Computed values

Ta1.5Zr1.5AlC2 (P63/mmc), random alloy; r2SCAN; mean separation between nearest-neighbor tantalum and carbon atoms: 2.22 angstrom; mean separation between nearest-neighbor zirconium and carbon atoms: 2.30 angstrom
Li3PdGa3O8 (R-3m); r2SCAN; mean atomic volume: 9.6 A^3/atom
YMgBePN4 (I-4); PBEsol, at the ground state's structure; estimated depth of the Ce³⁺ 5d level below the conduction band edge: 0.74 eV
2H delafossite CuAlO2, (10-10) plane strained biaxially by +1%; HSEsol; calculated direct band gap: 3.903 eV
Ba2CrNbO6 (P6_3/mmc); r2SCAN+U; separation of the two highest valence bands in the VBM spin channel: 0.00 eV
PdPt2B2 (Cc); r2SCAN; density of states at the Fermi level with spin-orbit coupling: 0.14 per eV per atom
Ni5Rh4Ir (C2/m); r2SCAN; magnetisation μ0M: 0.68 T; spin polarisation at the Fermi level: -27 %
CaV0.5Mn0.5O3 (Pnma), random alloy; r2SCAN+U; mean separation between nearest-neighbor vanadium and oxygen atoms: 1.91 angstrom; mean separation between nearest-neighbor manganese and oxygen atoms: 1.97 angstrom
CuRuO3 (Im-3); r2SCAN+U; per-atom electron population of the occupied Cu(3d) states: 9.4; barycentre of the filled part of the Cu 3d band referenced to the Fermi energy: -3.79 eV; per-atom electron population of the occupied Ru(4d) states: 5.9; barycentre of the filled part of the Ru 4d band referenced to the Fermi energy: -4.06 eV; per-atom electron population of the occupied O(2p) states: 4.9; barycentre of the filled part of the O 2p band referenced to the Fermi energy: -4.92 eV
Ti2NbC3 (P-3m1), double counting: fixed, bands: pbesol, kelvin: 600; PBEsol+DMFT at 600 K with a fixed double counting; magnetic-ion contribution to the states at the poorer edge of the DMFT gap (0 if there is no gap or a wide band sets it): 0.00 %
Sr2Pt4CuP3 (P-4m2); r2SCAN; magnitude of the Cu quadrupole coupling constant: 8.10 MHz; position of the highest-frequency peak in the copper NQR spectrum: 4.05 MHz
AgAlTeSe (Cc); r2SCAN+rVV10 and r2SCAN; average longitudinal optical (LO) phonon energy: 31 meV